Formula & Symmetry & Functional & Unit cell volume (Z = 1) [Å³] \\
\hline
FeCoPt4Ni4 & P4mm & PET-OMat-S (machine-learned potential) & 129.8 \\